Simulation summary

| formula | space group | case | functional | remark | photon energy at α = 1 × 10⁴ cm⁻¹ including spin-orbit coupling (SOC) [eV] |
|---|---|---|---|---|---|
| NaSbTeSe | P212121 | gap: HSE06, wavelength: 589, thickness: 500 | r2SCAN with spin-orbit coupling, by independent particles and with the shift to HSE06's gap, where absorption reaches 1 per μm | - | 0.79 |
| K3Cu3P2 | Cmcm | gap: own, wavelength: 589, thickness: 500 | r2SCAN with spin-orbit coupling, by independent particles and with the shift to r2SCAN+rVV10's gap, where absorption reaches 1 per μm | by direct transitions alone, 0.17 eV above the indirect gap | 0.95 |